* orthorhombic CsNaZrS3 (space group Cmcm): r2SCAN+rVV10 unit cell volume (Z = 4) 682.8 Å³
* Hg2Ga2S3Te (space group Pm): PET-OMat-S (machine-learned potential) unit cell volume 217.2 Å³, number of formula units Z 1, volume per atom 27.15 Å³
* trigonal SrMgO2 (space group P3121): LAK unit cell volume 186.3 Å³, number of formula units Z 3
* rhombohedral zirconium disulfide (space group R-3m): rev-vdW-DF2 unit cell volume (hexagonal axes, Z = 3) 207.2 Å³